DFT results

At the Boltzmann equation in r2SCAN level, cesium calcium tin oxide (Cs2CaSnO4) (Pnma) (temperature: 300) shows an average lattice thermal conductivity at room temperature (r2SCAN) of 0.84 W m⁻¹ K⁻¹, a lowest directional κL at room temperature (r2SCAN, phonon BTE) of 0.77 W m⁻¹ K⁻¹, a ratio of largest to smallest principal lattice thermal conductivity at room temperature from the phonon Boltzmann equation at the r²SCAN level of 1.20, a mean relative phonon linewidth at room temperature (BTE, r2SCAN) of 5.9 % and a relative coherence contribution to the lattice thermal conductivity at room temperature (BTE, r2SCAN) of 38 %. At the Boltzmann equation in r2SCAN level, alpha-rhodium(III) oxide (temperature: 300) shows an average lattice thermal conductivity at room temperature (r2SCAN) of 66.2 W m⁻¹ K⁻¹. According to Boltzmann equation in r2SCAN, Mg2TiO4 (Pnma) (temperature: 300) has an average lattice thermal conductivity at room temperature (r2SCAN) of 5 W m⁻¹ K⁻¹, a lowest directional κL at room temperature (r2SCAN, phonon BTE) of 3.30 W m⁻¹ K⁻¹, a ratio of largest to smallest principal lattice thermal conductivity at room temperature from the phonon Boltzmann equation at the r²SCAN level of 1.82, a mean relative phonon linewidth at room temperature (BTE, r2SCAN) of 2.4 % and a relative coherence contribution to the lattice thermal conductivity at room temperature (BTE, r2SCAN) of 13 %. At the Boltzmann equation in r2SCAN level, IrSbS (P21/c) (temperature: 300) shows an average lattice thermal conductivity at room temperature (r2SCAN) of 24.8 W m⁻¹ K⁻¹, a lowest directional κL at room temperature (r2SCAN, phonon BTE) of 22.60 W m⁻¹ K⁻¹, a ratio of largest to smallest principal lattice thermal conductivity at room temperature from the phonon Boltzmann equation at the r²SCAN level of 1.21, a mean relative phonon linewidth at room temperature (BTE, r2SCAN) of 0.2 % and a relative coherence contribution to the lattice thermal conductivity at room temperature (BTE, r2SCAN) of 0.0 %.